First-principles data

When Ba4In6Bi7 (Im-3m) is calculated with r2SCAN+rVV10, the elastic stiffness constant C11 is 55.8 GPa, the elastic stiffness constant C12 is 27.4 GPa and the elastic stiffness constant C44 is 17.9 GPa.
We ran DFT (r2SCAN) on orthorhombic Gd6Co2Al (No. 71) and found that its elastic stiffness constant C11 is 89.8 GPa, its elastic stiffness constant C12 is 33.2 GPa, its elastic stiffness constant C13 is 34.3 GPa, its elastic stiffness constant C22 is 81.6 GPa, its elastic stiffness constant C23 is 33.7 GPa and its elastic stiffness constant C33 is 61.7 GPa.
We ran DFT (r2SCAN) on Cu2ZnF8 (P21/c) and found that its elastic stiffness constant C11 is 91.1 GPa, its elastic stiffness constant C12 is 22.9 GPa, its elastic stiffness constant C13 is 45.1 GPa, its elastic stiffness constant C22 is 49.7 GPa, its elastic stiffness constant C23 is 26.6 GPa and its elastic stiffness constant C33 is 111 GPa.
When La2Rh2Cd (P4/mbm) is calculated with DFT (r2SCAN), the elastic stiffness constant C11 is 96.5 GPa, the elastic stiffness constant C12 is 68.3 GPa, the elastic stiffness constant C13 is 71.1 GPa, the elastic stiffness constant C33 is 118 GPa, the elastic stiffness constant C44 is 23.5 GPa and the elastic stiffness constant C66 is 26.0 GPa.
We ran DFT (r2SCAN) on monoclinic YNi9Si3 (No. 12) and found that its elastic stiffness constant C46 is -3.9 GPa.
When tetragonal CaAu6Si2 (No. 123) is calculated with DFT (r2SCAN), the elastic stiffness constant C11 is 157 GPa, the elastic stiffness constant C12 is 74.6 GPa, the elastic stiffness constant C13 is 116 GPa, the elastic stiffness constant C33 is 153 GPa, the elastic stiffness constant C44 is 40.2 GPa and the elastic stiffness constant C66 is 6.5 GPa.
When AgZnF6 (P-31c) is calculated with DFT (r2SCAN), the elastic stiffness constant C11 is 60.2 GPa, the elastic stiffness constant C12 is 23.6 GPa, the elastic stiffness constant C13 is 36.1 GPa, the elastic stiffness constant C33 is 94.0 GPa, the elastic stiffness constant C44 is 40.1 GPa and the elastic stiffness constant C15 is 1.2 GPa.
When monoclinic Ca2Ru2Ga3 (No. 12) is calculated with DFT (r2SCAN), the elastic stiffness constant C46 is 9.1 GPa.
When monoclinic C2H2N8O3Pb (No. 15) is calculated with r2SCAN+rVV10, the elastic stiffness constant C11 is 103 GPa, the elastic stiffness constant C12 is 27.8 GPa, the elastic stiffness constant C13 is 50.0 GPa, the elastic stiffness constant C22 is 55.3 GPa, the elastic stiffness constant C23 is 23.2 GPa and the elastic stiffness constant C33 is 121 GPa.
When YMnGeO5 (P-1) is calculated with r2SCAN+U, the elastic stiffness constant C44 is 70.5 GPa, the elastic stiffness constant C55 is 43.2 GPa, the elastic stiffness constant C66 is 52.4 GPa, the elastic stiffness constant C14 is 2.8 GPa, the elastic stiffness constant C15 is -5.8 GPa and the elastic stiffness constant C16 is -14.5 GPa.
When KAl(BH4)4 (Fddd) is calculated with DFT (r2SCAN), the elastic stiffness constant C11 is 20.1 GPa, the elastic stiffness constant C12 is 7.1 GPa, the elastic stiffness constant C13 is 8.2 GPa, the elastic stiffness constant C22 is 11.5 GPa, the elastic stiffness constant C23 is 9.3 GPa and the elastic stiffness constant C33 is 11.6 GPa.
When tetragonal copper(II) oxide (CuO) (No. 131) is calculated with DFT (r2SCAN), the elastic stiffness constant C11 is 268 GPa, the elastic stiffness constant C12 is 57.9 GPa, the elastic stiffness constant C13 is 129 GPa, the elastic stiffness constant C33 is 409 GPa, the elastic stiffness constant C44 is 11.3 GPa and the elastic stiffness constant C66 is 4.4 GPa.
When tetragonal NbV4Ir5 (No. 123) is calculated with DFT (r2SCAN), the elastic stiffness constant C11 is 519 GPa, the elastic stiffness constant C12 is 96.4 GPa, the elastic stiffness constant C13 is 199 GPa, the elastic stiffness constant C33 is 449 GPa, the elastic stiffness constant C44 is 151 GPa and the elastic stiffness constant C66 is 70.7 GPa.
We ran DFT (r2SCAN) on orthorhombic Ba4Au3Br (No. 65) and found that its elastic stiffness constant C11 is 42.3 GPa, its elastic stiffness constant C12 is 14.4 GPa, its elastic stiffness constant C13 is 25.6 GPa, its elastic stiffness constant C22 is 56.1 GPa, its elastic stiffness constant C23 is 12.2 GPa and its elastic stiffness constant C33 is 43.5 GPa.
We ran r2SCAN+U on triclinic SrTi11O20 (No. 2) and found that its elastic stiffness constant C45 is -0.8 GPa, its elastic stiffness constant C46 is 3.1 GPa and its elastic stiffness constant C56 is 3.9 GPa.
When güggenite (Cu2MgO3) is calculated with DFT (r2SCAN), the elastic stiffness constant C11 is 358 GPa, the elastic stiffness constant C12 is 86.2 GPa, the elastic stiffness constant C13 is 77.0 GPa, the elastic stiffness constant C22 is 173 GPa, the elastic stiffness constant C23 is 49.9 GPa and the elastic stiffness constant C33 is 143 GPa.
When cubic TiTa3N4 (No. 221) is calculated with DFT (r2SCAN), the elastic stiffness constant C11 is 730 GPa, the elastic stiffness constant C12 is 148 GPa and the elastic stiffness constant C44 is 86.7 GPa.
We ran r2SCAN+rVV10 on trigonal Gd2SnI2 (No. 164) and found that its elastic stiffness constant C11 is 56.4 GPa, its elastic stiffness constant C12 is 17.9 GPa, its elastic stiffness constant C13 is 11.8 GPa, its elastic stiffness constant C33 is 31.2 GPa, its elastic stiffness constant C44 is 8.5 GPa and its elastic stiffness constant C14 is -0.5 GPa.
When orthorhombic Sr4Sb2S (No. 64) is calculated with r2SCAN+rVV10, the elastic stiffness constant C11 is 55.9 GPa, the elastic stiffness constant C12 is 12.9 GPa, the elastic stiffness constant C13 is 27.3 GPa, the elastic stiffness constant C22 is 63.0 GPa, the elastic stiffness constant C23 is 31.4 GPa and the elastic stiffness constant C33 is 61.4 GPa.
When orthorhombic LaYZr2O7 (No. 74) is calculated with DFT (r2SCAN), the elastic stiffness constant C11 is 308 GPa, the elastic stiffness constant C12 is 113 GPa, the elastic stiffness constant C13 is 111 GPa, the elastic stiffness constant C22 is 283 GPa, the elastic stiffness constant C23 is 109 GPa and the elastic stiffness constant C33 is 299 GPa.
We ran DFT (r2SCAN) on KLiZnO2 (C2/m) and found that its elastic stiffness constant C44 is 22.1 GPa, its elastic stiffness constant C55 is 39.7 GPa, its elastic stiffness constant C66 is 35.3 GPa, its elastic stiffness constant C15 is -2.8 GPa, its elastic stiffness constant C25 is -1.1 GPa and its elastic stiffness constant C35 is -7.8 GPa.
We ran DFT (r2SCAN) on tetragonal LaPtGeSi2 (No. 107) and found that its elastic stiffness constant C11 is 183 GPa, its elastic stiffness constant C12 is 85.1 GPa, its elastic stiffness constant C13 is 76.7 GPa, its elastic stiffness constant C33 is 196 GPa, its elastic stiffness constant C44 is 58.9 GPa and its elastic stiffness constant C66 is 59.5 GPa.
We ran DFT (r2SCAN) on BaIn2Si2 (Cmcm) and found that its elastic stiffness constant C44 is 19.8 GPa, its elastic stiffness constant C55 is 37.1 GPa and its elastic stiffness constant C66 is 23.0 GPa.
We ran DFT (r2SCAN) on cubic Fe2Pd6B (No. 225) and found that its elastic stiffness constant C11 is 248 GPa, its elastic stiffness constant C12 is 143 GPa and its elastic stiffness constant C44 is 60.5 GPa.
When La2MgIr4Ge3 (P-4m2) is calculated with DFT (r2SCAN), the elastic stiffness constant C11 is 190 GPa, the elastic stiffness constant C12 is 139 GPa, the elastic stiffness constant C13 is 117 GPa, the elastic stiffness constant C33 is 198 GPa, the elastic stiffness constant C44 is 54.3 GPa and the elastic stiffness constant C66 is 48.1 GPa.
When orthorhombic InMoO4 (No. 65) is calculated with r2SCAN+U, the elastic stiffness constant C11 is 447 GPa, the elastic stiffness constant C12 is 51.7 GPa, the elastic stiffness constant C13 is 158 GPa, the elastic stiffness constant C22 is 337 GPa, the elastic stiffness constant C23 is 151 GPa and the elastic stiffness constant C33 is 410 GPa.
When triclinic Ca2ZrMoO6 (No. 2) is calculated with r2SCAN+U, the elastic stiffness constant C24 is 16.0 GPa, the elastic stiffness constant C25 is 9.6 GPa, the elastic stiffness constant C26 is 7.4 GPa, the elastic stiffness constant C34 is 7.9 GPa, the elastic stiffness constant C35 is 12.6 GPa and the elastic stiffness constant C36 is 12.7 GPa.
We ran DFT (r2SCAN) on orthorhombic nickel antimony sulfide (NiSbS) (No. 31) and found that its elastic stiffness constant C44 is 55.1 GPa, its elastic stiffness constant C55 is 42.0 GPa and its elastic stiffness constant C66 is 40.8 GPa.
We ran DFT (r2SCAN) on monoclinic Hf2TiN2 (No. 12) and found that its elastic stiffness constant C46 is -5.3 GPa.
We ran DFT (r2SCAN) on LaScO2Se (Cmcm) (remark: elastically unstable) and found that its elastic stiffness constant C11 is 167 GPa, its elastic stiffness constant C12 is 38.3 GPa, its elastic stiffness constant C13 is 64.6 GPa, its elastic stiffness constant C22 is 131 GPa, its elastic stiffness constant C23 is 39.7 GPa and its elastic stiffness constant C33 is 177 GPa.
We ran DFT (r2SCAN) on orthorhombic Y4Pd3Ge (No. 25) and found that its elastic stiffness constant C44 is 35.2 GPa, its elastic stiffness constant C55 is 19.6 GPa and its elastic stiffness constant C66 is 41.3 GPa.
We ran r2SCAN+U on monoclinic SrMnF5 (No. 15) and found that its elastic stiffness constant C44 is 30.8 GPa, its elastic stiffness constant C55 is 43.6 GPa, its elastic stiffness constant C66 is 13.7 GPa, its elastic stiffness constant C15 is 42.6 GPa, its elastic stiffness constant C25 is -21.9 GPa and its elastic stiffness constant C35 is -16.9 GPa.